{"compound": "VNbO4F2", "space_group": "P21/c, No. 14", "method": "r2SCAN", "unit cell volume [Å³]": 504.6, "number of atoms in the cell": 32}
{"compound": "Ba2CaNi3Sn3Ge6", "space_group": "Fmm2", "method": "PBEsol", "unit cell volume [Å³]": 1251, "number of formula units Z": 4}
{"compound": "In4CO4", "space_group": "Cmc21, No. 36", "method": "SevenNet-l3i5 (machine-learned potential)", "unit cell volume [Å³]": 689.0, "number of atoms in the cell": 36, "volume per atom [Å³]": 19.14}
{"compound": "Ta2Al3C4", "space_group": "P63/mmc", "method": "MACE-MPA-0 (machine-learned potential)", "unit cell volume (Z = 2) [Å³]": 202.8}